Computed values

AsBa₂CuO (P2₁/m) was studied in r2SCAN+rVV10, where its vibrational entropy (50 K) equals 26.5 J/(mol K), its vibrational entropy (100 K) equals 75.0 J/(mol K), its vibrational entropy (200 K) equals 145.5 J/(mol K), its vibrational entropy (298 K) equals 191.5 J/(mol K), its vibrational entropy (600 K) equals 276.0 J/(mol K) and its vibrational entropy (1000 K) equals 339.5 J/(mol K).